DFT results

Calculations on tetragonal Co₂WGe₂ [I4/mmm] with DFT-LDA yield a volume of the unit cell (Z = 2) of 128.9 Å³.

With r²SCAN, we obtain for Li2CuTaS4 [Pc] a volume of the unit cell of 330.5 Å³ and a number of atoms in the cell of 16.

Calculations on tetragonal Y₂Mn₂ReNiSi₄ [I4̄] with GGA-PBEsol (remark: doubtful) yield a volume of the unit cell (Z = 4) of 618.2 Å³.

With MACE-MPA-0 (machine-learned potential), we obtain for cubic Ti₁₂Zn₃Sn [Im3̄m] a volume of the unit cell of 533.5 Å³ and a number of atoms in the cell of 32.

Calculations on tetragonal zinc germanium diarsenide [P4̄m2] with GGA-PBE yield a volume of the unit cell of 93.90 Å³ and a number of atoms in the cell of 4.

With GAM, we obtain for orthorhombic YNi₄Si [Cmmm] a volume of the unit cell (12 atoms) of 162.5 Å³.

With r2SCAN+rVV10, we obtain for tetragonal CaIn₂Bi [P4/mmm] a volume of the unit cell of 109.8 Å³ and a number of formula units Z of 1.

With r2SCAN+rVV10, we obtain for monoclinic LaCo₂As₃ [C2/c] a volume of the unit cell (96 atoms) of 1664 Å³.

With GGA-PBEsol, we obtain for trigonal Cs₂Li₄UO₆ [P3̄m1] a volume of the unit cell (13 atoms) of 188.0 Å³ and a volume per atom of 14.46 Å³.

Calculations on triclinic HfAuCl₆ [P1̄] with HSE06+D3(BJ) yield a volume of the unit cell of 195.9 Å³ and a number of formula units Z of 1.

Calculations on Ge5Si11 [Pm] with Tersoff (force field) yield a volume of the unit cell of 332.7 Å³ and a number of formula units Z of 1.

With GGA-PBE, we obtain for scheelite strontium tungsten oxide [I4₁/a] a volume of the unit cell (24 atoms) of 365.3 Å³.